First-principles data

| compound | space group | method | result |
|---|---|---|---|
| ZrRuSi | P-62m | r²SCAN | volume of the conventional unit cell (9 atoms) 142.9 Å³ |
| Sc2O3 | C2/m | r2SCAN+D3(BJ) | volume of the conventional unit cell (20 atoms) 238.2 Å³ |